First-principles data

1. Sc11Nb3O24 in P1, No. 1, hole transport: HSE06 + SOC thermoelectric power at 600 K and a carrier density of 1e+18 cm⁻³ 763 uV/K, thermoelectric power at 600 K and a carrier density of 1e+19 cm⁻³ 565 uV/K, thermoelectric power at 600 K and a carrier density of 1e+20 cm⁻³ 368 uV/K, thermoelectric power at 600 K and a carrier density of 1e+21 cm⁻³ 178 uV/K